According to DFT-LDA, ordered PtSe1.2Te0.8 [P-1] has a density of states within about 0.4 eV of the Fermi level of 0.362 states/eV per atom.
According to r²SCAN, B13P2 [R-3m] has a density of states within about 0.4 eV of the Fermi level of 0.194 states/eV per atom.
At the N12 level, HfCrAs2 [P-3m1] (+1% (0001) biaxial strain) shows a density of states within about 0.4 eV of the Fermi level of 0.543 states/eV per atom, a largest spin moment on one atom of 2.251 μB, an energy relative to the unstrained cell of 1.642 meV/atom and a mean in-plane stress, positive in tension of 1.591 GPa.
According to rev-vdW-DF2, TaZrHf2S8 [C2/m] has a density of states within about 0.4 eV of the Fermi level of 0.309 states/eV per atom.